Simulation summary

Formula  Space group  Theory  Result
RbLiHgTe  F-43m  DFT-PBEsol  volume of the conventional unit cell (Z = 4) 486.0 Å³
cubic perovskite SrVO₃  -  r2SCAN+U  volume of the conventional unit cell (5 atoms) 56.80 Å³; volume per atom 11.36 Å³
tetragonal Pb₂ScBiO₆ (lead scandium bismuth oxide)  P4/mmm  CHGNet 0.3.0 (machine-learned potential)  volume of the conventional unit cell 148.9 Å³; number of atoms in the cell 10
Ge3Sn  P-4m2  GFN1-xTB (tight binding)  volume of the conventional unit cell (4 atoms) 104.3 Å³
tetragonal Nb-In compound NbIn₂  P4/mmm  HSEsol  volume of the conventional unit cell (3 atoms) 62.52 Å³
tetragonal Y₂HfInN (yttrium hafnium indium nitride)  P4/mmm  SevenNet-0 (machine-learned potential)  volume of the conventional unit cell 104.5 Å³; number of formula units Z 1
LaInCu2O4  P-3m1  SevenNet-l3i5+D3(BJ) (machine-learned potential)  volume of the conventional unit cell (Z = 1) 128.0 Å³
hexagonal LuC₈ (lutetium carbide)  P6/mmm  optB86b-vdW  volume of the conventional unit cell 90.20 Å³; number of formula units Z 1
monoclinic Y₂ScGaC₂O₂  P2/m  DFT-PBEsol  volume of the conventional unit cell 230.0 Å³; number of formula units Z 2
orthorhombic Y₂CuTe (yttrium copper telluride)  Cmcm  DFT-r2SCAN  volume of the conventional unit cell (16 atoms) 409.3 Å³; volume per atom 25.58 Å³
mu-Mo₆Co₇  -  DFT-r2SCAN  volume of the conventional unit cell (hexagonal axes) 500.6 Å³; number of atoms in the cell 39
CaY2InN  P4/mmm  DFT-HSE06  volume of the conventional unit cell 112.8 Å³; number of atoms in the cell 5
Ta2Ti3N5  P-6m2  PET-OMat-S (machine-learned potential)  volume of the conventional unit cell 103.0 Å³; number of atoms in the cell 10
NbAl  P4/nmm  DFT-r2SCAN  volume of the conventional unit cell (4 atoms) 69.14 Å³; volume per atom 17.28 Å³
tetragonal Ta-Nb-Au compound TaNbAu  P4/nmm  HSE12  volume of the conventional unit cell (Z = 2) 105.6 Å³
hexagonal Ca-Cu compound CaCu  P6₃/mmc  DFT-PBEsol  volume of the conventional unit cell 205.5 Å³; number of atoms in the cell 8